First-principles data

[r2SCAN meta-GGA] GaAl2As3 (I-4m2), -1.2% biaxial strain in the (110) plane: volume = 22.5 Å³/atom
[r2SCAN meta-GGA] MgN2Zn2 (10-11) surface (P-3m1, No. 164), Zn termination above N: surface energy = 1.13 J/m2
[r2SCAN meta-GGA] Pt5InSi (P4/mmm): permittivity at 633 nm (ε1) = -1.7, permittivity at 633 nm (ε2) = 25
[r2SCAN meta-GGA] Al3C (R-3m, No. 166): energy of formation = -0.04 eV/atom
[optB88-vdW] gadolinium tritelluride (Cmcm, No. 63) (remark: the magnetic order is undecided): largest atomic moment = 6.93 μB, magnetisation = 0.00 T, size of the spin polarisation at Fermi level = 0.00 %
[r²SCAN+rVV10] a-GaGeAsSe (atomic ratio Ga:Ge:As:Se = 5:26:17:52) (remark: a learned potential made the glass): density = 4.535 g/cm³, Young's modulus = 24.911 GPa, mean coordination = 2.847, mean bond length = 2.423 Å, formation energy = -0.173 eV/atom
[MACE-MPA-0 (machine-learned potential)] Cu2Mg3Rh (P4/mmm, No. 123): energy of formation = -0.25 eV/atom
[HSE06 hybrid DFT] cadmium silicon phosphide chalcopyrite, antisite P on the Cd sublattice: transition level above valence band (+3/+2) = 0.13 eV, transition level below conduction band (+3/+2) = 1.88 eV, transition level above valence band (+2/+1) = 0.40 eV, transition level below conduction band (+2/+1) = 1.61 eV, transition level above valence band (+1/0) = 1.08 eV, transition level below conduction band (+1/0) = 0.94 eV
[HISS] GePtZr2, (010)-oriented slab, ≈8-Å-thick layer, indices in the ordered crystal's lattice basis: density of states within about 0.2 eV of the Fermi level = 0.478 states/eV per atom
[r²SCAN+rVV10 and r²SCAN] As4Si2Sr3 (C2/c, No. 15): strongest infrared line = 358 cm-1, strongest infrared line's intensity = 711 km/mol, total infrared intensity = 2690 km/mol, highest polar longitudinal frequency = 476 cm-1
[HSE06 hybrid DFT] mullite-type Mn2O5Y: calculated band gap = 3.18 eV; vs experiment: optical gap 1.21 eV
[DFT (PBEsol)] BeCsI5Mg (P1, No. 1): shear modulus (Hill average) = 3.45 GPa, Young's modulus (Hill average) = 8.95 GPa, Poisson's ratio (Hill average) = 0.298, longitudinal speed of sound in a polycrystal = 1.709 km/s, transverse speed of sound in a polycrystal = 0.916 km/s